First-principles data

Nb2PS10 in P21212, N on S's site, site 4c at 0.06 0.62 0.4, in the growth that favours it most by r2SCAN+rVV10 with HSE06 band edges => formation energy with Fermi level at valence band top (charge 0) 1.93 eV, formation energy with Fermi level at valence band top (charge -1) 2.96 eV